HSE06 hybrid DFT gives a nearest-neighbor Si_Al–Te_As pair in aluminum arsenide a metastable trap level Et − Ev (+/2+) of 1.54 eV, a metastable trap depth Ec − Et (+/2+) of 0.55 eV, a metastable trap level Et − Ev (0/+) of 1.06 eV and a metastable donor ionization energy (0/+) of 1.04 eV.
TM gives WRh5 (P-62m) a DOS near EF (about ±0.2 eV) of 1.095 states/eV per atom.
r2SCAN+rVV10 predicts that NaDy2NbO6 (P2_1/c) (remark: 4f moments left out) has a net magnetic moment μ of 0.00 μB per atom.
r2SCAN+rVV10 and r2SCAN gives Mg3In2Se6 (R3) (remark: signs depend on the cell's orientation) a piezoelectric stress coefficient e11 of -0.01 C m⁻², a piezoelectric stress coefficient e14 of 0.02 C m⁻², a piezoelectric stress coefficient e15 of -0.15 C m⁻², a piezoelectric stress coefficient e22 of 0.00 C m⁻², a piezoelectric stress coefficient e31 of -0.23 C m⁻² and a piezoelectric stress coefficient e33 of 0.36 C m⁻².